Within r²SCAN with HSE06 band edges, nitrogen incorporated on the oxygen sublattice (N(O)) in AgAsTeO₆ in P3̄1c, No. 163 is found to have a 0–0 transition energy for hole capture starting from charge state -1 of 1.31 eV, a lattice reorganization energy λ (h⁺ capture, initial q = -1) of 0.30 eV, an average phonon energy for hole capture in charge state -1 of 39 meV, a lower bound on the Huang–Rhys factor S for hole capture in charge state -1 of 7.7, a crossing-point barrier for nonradiative multiphonon hole capture by the center in charge state -1 of 0.83 eV and a PL peak position for radiative hole capture by the -1 charge state of 1.00 eV.